Calculated properties

crystal	symmetry	functional	result
ZrTiS4	P-4m2	DFT-PBEsol	cell volume V 112.8 Å³; number of formula units Z 1
SrAg5	P6/mmm	DFT-PBEsol	cell volume V (Z = 1) 125.0 Å³; volume per atom 20.84 Å³